Computed values

At the PBEsol+D3(BJ) level, HgSe [P42/mnm] shows a unit cell volume of 243.8 Å³, a number of atoms in the cell of 8 and a volume per atom of 30.48 Å³. According to GGA-PBEsol, AlB₂N₃ [P3m1] has a unit cell volume of 88.43 Å³, a number of atoms in the cell of 12 and a volume per atom of 7.369 Å³. According to r²SCAN, ordered Ba₀.₅Sr₀.₅TiO₃ [Fm3̄m] has a unit cell volume of 494.0 Å³ and a number of atoms in the cell of 40. According to r2SCAN+U+rVV10, NaAgMnBr6 [P312] has a unit cell volume (9 atoms) of 252.5 Å³. At the SevenNet-l3i5 (machine-learned potential) level, MgRb₂SnTe₄ [I4̄2m] shows a unit cell volume of 606.6 Å³, a number of formula units Z of 2 and a volume per atom of 37.91 Å³. According to r²SCAN, Cu₇Ge [Fm3̄m] has a unit cell volume (Z = 4) of 379.8 Å³ and a volume per atom of 11.87 Å³. At the HSE level, O₆SnSr₂Zr [P2₁/c] shows a unit cell volume (Z = 2) of 269.7 Å³ and a volume per atom of 13.49 Å³. At the r²SCAN level, Na₂O [P6₃/mmc] shows a unit cell volume (Z = 2) of 76.00 Å³. According to PBE+U, CsF₆V₂ [Imma] has a unit cell volume of 607.7 Å³, a number of formula units Z of 4 and a volume per atom of 16.88 Å³. At the RPBE level, tetragonal spinel LiNbO₄Zn shows a unit cell volume (28 atoms) of 329.6 Å³. At the vdW-DF-cx level, MoRu [P-3m1] shows a unit cell volume (Z = 2) of 58.29 Å³. According to SevenNet-l3i5 (machine-learned potential), BH₅Mg [C2/c] has a unit cell volume (28 atoms) of 267.4 Å³ and a volume per atom of 9.551 Å³. At the r²SCAN level, Ga₄InSb₅ [R3m] shows a unit cell volume (hexagonal axes) of 902.7 Å³ and a number of formula units Z of 3. At the GGA-PBEsol level, ZnAlBiS [R3m] shows a unit cell volume (hexagonal axes) of 306.0 Å³ and a number of formula units Z of 3. At the r2SCAN+rVV10 level, Cs₅Pb₂S₄ [C2/m] shows a unit cell volume of 849.2 Å³ and a number of atoms in the cell of 22. At the HSE03 level, Ag₂AuLa₂Zn [Cm] shows a unit cell volume of 585.9 Å³, a number of atoms in the cell of 24 and a volume per atom of 24.41 Å³. According to r²SCAN, HfSTe [F4̄3m] has a unit cell volume of 1358 Å³, a number of formula units Z of 16 and a volume per atom of 28.28 Å³. At the r²SCAN level, CaAu2 [Imma] shows a unit cell volume (Z = 4) of 268.7 Å³. At the r²SCAN level, Hf₃N₄ [C2/m] shows a unit cell volume of 182.1 Å³ and a number of formula units Z of 2. According to PET-OMat-S (machine-learned potential), NiAs-type BiRh [P6₃/mmc] has a unit cell volume (4 atoms) of 86.28 Å³ and a volume per atom of 21.57 Å³. At the r2SCAN+rVV10 level, rock-salt NTm shows a unit cell volume (Z = 4) of 109.0 Å³ and a volume per atom of 13.62 Å³. At the RPBE level, cubic Rb₂S shows a unit cell volume of 515.6 Å³, a number of formula units Z of 4 and a volume per atom of 42.97 Å³. At the GGA-PBE level, DyFe₄Zn₈ [Fmmm] shows a unit cell volume of 770.1 Å³ and a number of formula units Z of 4. According to r²SCAN, AlGa₂S₆Sc [C2/c] has a unit cell volume of 802.8 Å³, a number of formula units Z of 4 and a volume per atom of 20.07 Å³. According to r2SCAN+rVV10, ordered TlIn₀.₅Ga₀.₅F₃ [Fm3̄m] has a unit cell volume of 687.2 Å³ and a number of atoms in the cell of 40. According to r²SCAN, Se₅Sn₂Y₄ [Immm] has a unit cell volume (66 atoms) of 1791 Å³ and a volume per atom of 27.13 Å³. At the r²SCAN level, Mg4ZnCdS6 [C2/m] shows a unit cell volume (Z = 2) of 429.0 Å³ and a volume per atom of 17.87 Å³. At the HISS level, Al₂Y₃Zn₄ [C2/m] shows a unit cell volume (Z = 2) of 372.1 Å³. At the r²SCAN level, AsSZr [Immm] shows a unit cell volume of 232.3 Å³ and a number of atoms in the cell of 12. At the r²SCAN level, V5Al2 [C2/m] shows a unit cell volume (Z = 2) of 194.0 Å³ and a volume per atom of 13.86 Å³. At the GGA-PBEsol level, Al₄CuTi₅ [P4/mmm] shows a unit cell volume of 153.5 Å³, a number of atoms in the cell of 10 and a volume per atom of 15.35 Å³. According to GGA-PBEsol, RuAl [P-6m2] has a unit cell volume (Z = 1) of 27.42 Å³.